First-principles data

* orthorhombic CaVO3 in Pnma: r2SCAN+U average volume per atom 10.8 A^3/atom
* CoTi/SiO₂ gate stack: r2SCAN (remark: a learned potential made the glass) gate electrode EWF 3.731 eV, work function Φ of the detached electrode 3.388 eV
* BeEuRbF₆ in #11: r2SCAN nearest-neighbour Be–F distance 1.54 Å, nearest-neighbour Eu–F distance 2.30 Å, nearest-neighbour Rb–F distance 2.85 Å
* rock-salt CaTe in Fm-3m, holes: r2SCAN with spin–orbit coupling S at carrier concentration 1e+18 cm⁻³ and T = 900 K 595 uV/K, S at carrier concentration 1e+19 cm⁻³ and T = 900 K 398 uV/K, S at carrier concentration 1e+20 cm⁻³ and T = 900 K 209 uV/K, S at carrier concentration 1e+21 cm⁻³ and T = 900 K 73 uV/K
* film of TiAl(101) on Al-terminated AlB₂(0001) (aluminium diboride structure): r2SCAN+rVV10 interlayer distance at the interface 2.23 Å
* IrNiKF₆ in #74: HSE06 largest magnitude of the magnetisation integrated over one Ni-centred atomic sphere 1.74 μB
* AlIrFeTa in #216: r2SCAN mean Bader effective charge QB of Ta 1.34 e, mean Bader effective charge QB of Fe -0.44 e, mean Bader effective charge QB of Ir -2.79 e, mean Bader effective charge QB of Al 1.90 e
* rock-salt SrSe in Fm-3m: r2SCAN+rVV10 shifted to the HSE06 gap optical absorption edge at 10 μm⁻¹ (direct transitions only) 3.83 eV, direct-transition absorption coefficient α(589 nm) 0.00 per μm, η_max of an ideal 0.5 μm thick solar cell (direct transitions only) 0.4 %
* UAlRbS₄ in #2: r2SCAN+rVV10 Nv at 300 K 9.6e+20 cm^-3, energy offset ΔE to the next same-spin valence band 0.00 eV, separation of the valence-band edges of the two spin channels 0.73 eV
* Bi₂Y₇CaSe₆ in #225: r2SCAN+rVV10 net magnetization 0.00 μB/atom
* Zr2TiCo3Cu6 in Fmmm, +0.8% biaxial strain in the (001) plane: HSE06 electronic density of states near the Fermi level (within about 0.4 eV) 0.250 states/eV per atom, total energy per atom referenced to zero strain 1.239 meV atom⁻¹, average of the two in-plane principal stresses (tension taken as positive) 1.829 GPa
* GaIn₄Rh₅ in #123: r2SCAN nearest-neighbour Rh–Ga distance 2.62 Å, nearest-neighbour Rh–In distance 2.75 Å
* Ba3NF3 in P21/m: r2SCAN conduction-band effective mass along a 0.43 m0, conduction-band effective mass along b 0.54 m0, effective electron mass along c* 14 m0
* ZrNi4Zn in F-43m: r2SCAN imaginary part of the interband dielectric function at 3 eV 17, imaginary part of the interband dielectric function at 5 eV 10
* D022 Ga₃Nb: r2SCAN G 98.3 GPa, Young's modulus 238 GPa, Poisson's ratio ν 0.21, D_calc 8.00 g/cm³, hydrostatic bulk modulus 137 GPa, elastic anisotropy index Aᵁ 0.16
* Ga2Al2As3Sb in C2: HSE06 (remark: without LO-TO splitting) highest phonon wavenumber at q = 0 (without LO–TO splitting) 356 cm⁻¹
* Pm-3m SrTiO3(100) on Fm-3m PbSe(100): r2SCAN+rVV10 work of separation (WoS) 0.56 J m-2, shortest distance across the interface 2.72 Å, interface dipole potential 0.01 eV
* RbGeI₃ in #62: r2SCAN+rVV10 conduction-band effective mass along b 0.21 m0, conduction-band effective mass along a 0.98 m0, electron mass parallel to the c-axis 42 m0
* LaInO₃(110) [Pnma]/MoSe₂(0001) [P6₃/mmc]: r2SCAN+rVV10 work of separation (WoS) 0.36 J m-2, shortest distance across the interface 3.17 Å, interface dipole potential -0.30 eV
* TiGa₃(001) [I4/mmm]/BaNb₇O₉(001) [P4/mmm]: r2SCAN+rVV10 work of separation (WoS) 1.57 J m-2, shortest distance across the interface 2.14 Å, contact potential difference 1.32 eV
* Fe₂LaSi₂ in #139: HSE06 lowest optical phonon frequency at Γ (imaginary shown as negative) 133.7 cm⁻¹
* Li₂NH in #62: r2SCAN shifted to the HSE06 gap long-wavelength limit of the optical refractive index n∞ 1.82, electronic part of the relative permittivity (εel) 3.31, n(589 nm) 1.87, birefringence in the long-wavelength limit 0.076, 589 nm birefringence 0.070, Abbe number Vd 24
* TaZrYN₃ in #11: r2SCAN unscreened Drude plasma energy 2.82 eV, lowest unscreened intraband plasma energy over electric-field directions 2.24 eV, lowest-energy plasmon 14.36 eV, solar absorptance of an opaque sample 60 %, visible transmittance T_vis at a film thickness of 10 nm 47 %, spectral extent of optical hyperbolicity 0.00 eV
* Ir₂CuO₆ in #150: r2SCAN net spin moment with SOC 1.78 μB per formula unit
* W₂FeNaO₈ in #13: r2SCAN+U average volume per atom 11.8 A^3/atom
* Ti4CuSnN2 in P-6m2: r2SCAN wavelength at the reflectance minimum 660 nm, reflectivity at the dip 50 %
* CsRaSiO3(OH) in P21: r2SCAN electric field gradient Vzz at Cs -8.93 ×10²¹ V/m², EFG asymmetry parameter η at the Cs site 0.45, modulus of the cesium nuclear quadrupole coupling e²Qq/h 0.740 MHz, Cs NQR frequency ν_NQR (highest line) 0.155 MHz, electric field gradient Vzz at Ra -33.7 ×10²¹ V/m², EFG asymmetry parameter η at the Ra site 0.55
* Fe2CoB2 in P4/mbm: r2SCAN L* 77, color coordinate a* 0.00, colour coordinate b* 0.00, CIELAB chroma C* 0.00
* a-AlSiOxNy (Al:Si = 52:48, O:N = 76:24): r2SCAN with HSE06's shift (remark: a learned potential made the glass) calculated optical band gap (Tauc) 5.535 eV, n at 633 nm 1.715
* Bi₂O₂S in #58: LDA (remark: doubtful) lowest optical phonon frequency at Γ (imaginary shown as negative) 16.18 cm⁻¹
* LaSc in P4/mmm: r2SCAN imaginary part of the interband dielectric function at 3 eV 16, imaginary part of the interband dielectric function at 5 eV 4.1
* a-In₀.₄₂Sn₀.₂₇Ge₀.₁₈Zr₀.₁₃O₁.₇₉: r2SCAN+rVV10 (remark: a learned potential made the glass) harmonic specific heat at 500 K 0.464 kJ/(kg K), harmonic specific heat at 600 K 0.479 kJ/(kg K)